1. Fr8ZrSnTe8 (Amm2): PBEsol volume of the conventional unit cell (36 atoms) 1843 Å³
2. Ti3PtGe4 (Pm): PBEsol cell volume V (Z = 1) 126.8 Å³